Calculated properties

According to r²SCAN, tantalum diboride (TaB2) (Pmmn, No. 59) has a lowest optical phonon at the zone centre (negative if imaginary) of 142.1 cm⁻¹, a mean linear thermal expansion coefficient at 300 K of 4.741 10⁻⁶/K, a mean Grüneisen parameter at 300 K of 1.288, a heat capacity at constant pressure at 300 K of 53.40 J/(mol K) and an entropy at 298.15 K of 49.17 J/(mol K). When TaB2 (P6/mmm) is measured, the linear thermal expansion coefficient is 8.2 10⁻⁶/K, the heat capacity is 48.12 J/(mol K) (298.15 K) and the standard entropy is 44.4 J/(mol K) (298 K). According to r²SCAN, NbCuZnGa (Pmmm, No. 47) has an energy above hull of 53 meV/atom, a cohesive energy of 3.89 eV/atom, a states at Fermi level of 0.37 per eV per atom, an unenhanced Sommerfeld coefficient of 3.48 mJ/(mol K²) and a density of 8.33 g/cm³. According to r²SCAN, ordered W2.5Mo0.5Al (P-4m2, No. 115) has an energy above hull of 23 meV/atom, a cohesive energy of 6.69 eV/atom, a states at Fermi level of 0.41 per eV per atom, an unenhanced Sommerfeld coefficient of 3.84 mJ/(mol K²), a density of 14.48 g/cm³ and a formation energy with spin-orbit coupling of -0.094 eV/atom. According to r2SCAN+rVV10, Ca11ZnSb9 (Iba2, No. 45) has an energy above hull of 0.0 meV/atom, a cohesive energy of 3.59 eV/atom, a states at Fermi level of 0.21 per eV per atom, an unenhanced Sommerfeld coefficient of 10.1 mJ/(mol K²), a density of 4.39 g/cm³ and a formation energy with spin-orbit coupling of -1.154 eV/atom. At the r2SCAN+rVV10 level, MnTaS4 (C2/m, No. 12) shows an energy above hull of 26 meV/atom, a cohesive energy of 5.00 eV/atom, a states at Fermi level of 0.29 per eV per atom, an unenhanced Sommerfeld coefficient of 4.14 mJ/(mol K²), a density of 5.14 g/cm³ and a formation energy with spin-orbit coupling of -0.984 eV/atom. At the r²SCAN level, Co2Ni2Rh (C2/m) shows an energy above hull of 28 meV/atom, a cohesive energy of 4.83 eV/atom, a states at Fermi level of 0.77 per eV per atom, an unenhanced Sommerfeld coefficient of 9.05 mJ/(mol K²) and a density of 9.84 g/cm³. According to r2SCAN+rVV10, Rb2Hg2PuTe4 (C2/m) has an energy above hull of 57 meV/atom, a cohesive energy of 2.76 eV/atom, a states at Fermi level of 0.39 per eV per atom, an unenhanced Sommerfeld coefficient of 8.28 mJ/(mol K²), a density of 6.85 g/cm³ and a formation energy with spin-orbit coupling of -0.874 eV/atom. According to r2SCAN+rVV10, CaLa2As2 (P4/mbm, No. 127) has an energy above hull of 11 meV/atom, a cohesive energy of 4.82 eV/atom, a states at Fermi level of 0.31 per eV per atom, an unenhanced Sommerfeld coefficient of 3.60 mJ/(mol K²) and a density of 5.63 g/cm³.